Computed values

InAl3AsP3 (Pmm2); PET-OMat-S (machine-learned potential); cell volume V: 182.2 Å³; number of atoms in the cell: 8; volume per atom: 22.77 Å³
MnTiNbAu (P4mm); PET-OMat-S (machine-learned potential); cell volume V (Z = 1): 65.60 Å³
Mg2PbF6 (P-31m); DFT (LDA); cell volume (Z = 1): 118.3 Å³; volume per atom: 13.14 Å³
Pb5S4Se (R3m); DFT-r2SCAN; volume of the unit cell (hexagonal axes): 886.8 Å³; number of formula units Z: 3
Ta3Sb (Pm-3n); DFT-r2SCAN; volume of the unit cell (8 atoms): 146.3 Å³; volume per atom: 18.29 Å³
LiNpICl4 (C2/m); r2SCAN+U; volume of the unit cell (Z = 4): 999.6 Å³
pyrite-type SiAs2 (Pa-3); r2SCAN-L; unit cell volume (12 atoms): 225.1 Å³
Li2Ca2PAs (Pmm2); DFT-PBE; cell volume (6 atoms): 126.0 Å³
CaNi4P3 (P4/mmm); DFT-r2SCAN; unit cell volume: 105.3 Å³; number of formula units Z: 1; volume per atom: 13.16 Å³
Ta2Ge (I4/mcm); MACE-MPA-0 (machine-learned potential); cell volume V (Z = 4): 202.3 Å³
MgMnAl2O6 (R3); r2SCAN+U; cell volume (hexagonal axes, 30 atoms): 269.7 Å³; volume per atom: 8.990 Å³
In2Ga3N5 (Imm2); DFT-HSE06; unit cell volume: 257.7 Å³; number of formula units Z: 2
Fe3W (Fm-3m); DFT-PBEsol; cell volume: 191.3 Å³; number of atoms in the cell: 16
Y3O4Br (P4/mmm); optB86b-vdW; volume of the conventional unit cell (8 atoms): 135.7 Å³
Cd3ZnSe4 (R3m); DFT-PBEsol; unit cell volume (hexagonal axes): 639.2 Å³; number of formula units Z: 3
Mg3P2 (Pn-3m); DFT-PBE; cell volume V: 218.7 Å³; number of atoms in the cell: 10
Y2Ga3N5 (Imm2); DFT-HSE06; cell volume: 255.0 Å³; number of atoms in the cell: 20
Nb8Ag (I4/mmm); SevenNet-0 (machine-learned potential); volume of the unit cell (Z = 2): 331.6 Å³
Ba2PtNiO6 (Fm-3m); DFT-PBEsol (remark: doubtful); conventional cell volume: 499.6 Å³; number of atoms in the cell: 40; volume per atom: 12.49 Å³
Sr6Ge (P-31m); DFT-r2SCAN; cell volume V (7 atoms): 366.0 Å³
CsRbAl2S4 (C2); optB88-vdW; unit cell volume: 463.3 Å³; number of formula units Z: 2; volume per atom: 28.96 Å³
Mn2Co3Ge (R-3m); DFT-r2SCAN; unit cell volume (hexagonal axes): 231.5 Å³; number of formula units Z: 3
BaMg2Bi2 (P3m1); r2SCAN+rVV10; unit cell volume: 182.8 Å³; number of atoms in the cell: 5
Ta3CoW2Mo3 (R3); MACE-MPA-0 (machine-learned potential); unit cell volume (hexagonal axes): 435.8 Å³; number of formula units Z: 3
Mg2HfTiAg8 (Immm); DFT-HSE06; cell volume (24 atoms): 426.5 Å³
Hf2SnSSe5 (Cm); HSE06+D3(BJ); unit-cell volume (18 atoms): 431.0 Å³
PbSb (Fm-3m); PET-OMat-S (machine-learned potential); unit cell volume: 258.3 Å³; number of atoms in the cell: 8; volume per atom: 32.29 Å³
VNi7 (Fm-3m); PET-OMat-S (machine-learned potential); volume of the unit cell: 350.4 Å³; number of atoms in the cell: 32
Ti2NbVGe8 (C222); DFT-PBEsol; cell volume: 366.3 Å³; number of atoms in the cell: 24
RuCo2Ni3Cu2 (C2/m); DFT-r2SCAN; cell volume V (16 atoms): 183.9 Å³; volume per atom: 11.49 Å³
Rb2GeSb2 (Ibam); BEEF-vdW; volume of the conventional unit cell (Z = 4): 856.1 Å³
La2Y2N2Te3 (C2/m); r2SCANh; unit cell volume (Z = 2): 486.2 Å³